| formula | symmetry | method | result |
|---|---|---|---|
| cubic Li2TlSb | Fm-3m | DFT (PBEsol) | conventional cell volume 335.3 Å³; number of atoms in the cell 16; volume per atom 20.95 Å³ |
| monoclinic Ca2V3O8 | C2/m | r2SCAN+U | conventional cell volume 313.0 Å³; number of atoms in the cell 26; volume per atom 12.04 Å³ |
| monoclinic ZrPt2S4Te2 | C2/m | DFT (PBEsol) | conventional cell volume 407.3 Å³; number of atoms in the cell 18 |
| orthorhombic lithium perchlorate (LiClO4) | Pnma | HSE06 hybrid DFT | conventional cell volume 294.2 Å³; number of atoms in the cell 24; volume per atom 12.26 Å³ |